Simulation summary

[r2SCAN meta-GGA] hafnium silicon selenide (P4/nmm): volume of the conventional unit cell = 108.3 Å³, number of atoms in the cell = 6
[SCAN] Ni-In compound NiIn2 (Fm-3m): unit cell volume = 230.5 Å³, number of formula units Z = 4
[MACE-MPA-0 (machine-learned potential)] Mo-Ni-Ru compound MoNi2Ru (P4/mmm): volume of the unit cell (4 atoms) = 51.68 Å³
[HSE06 hybrid DFT] SrTiF6 (Fm-3m): cell volume V (32 atoms) = 632.2 Å³, volume per atom = 19.76 Å³
[DFT (PBEsol)] ScPd5Al4 (P4/mmm): unit-cell volume (Z = 1) = 147.2 Å³
[r2SCAN meta-GGA] samarium platinum germanide Sm2Pt3Ge5 (Ibam): volume of the conventional unit cell = 755.6 Å³, number of formula units Z = 4
[MACE-MPA-0+D3(BJ) (machine-learned potential)] rubidium cadmium iridium chloride RbCdIrCl6 (P312): unit cell volume = 265.8 Å³, number of formula units Z = 1
[DFT (PBE)] Pr2Fe3B12 (Pmm2): unit-cell volume = 164.9 Å³, number of formula units Z = 1, volume per atom = 9.700 Å³